| crystal | functional | work of separation W_sep [J m⁻²] | smallest cross-interface atomic separation [Å] | interface dipole potential [eV] |
|---|---|---|---|---|
| Ge2ON2(110) (Cmc21)/ScAlN2(010) (Pmc21) [wurtzite (10-10)], lattice match 2 | r2SCAN+rVV10 | 2.95 | 1.87 | 2.70 |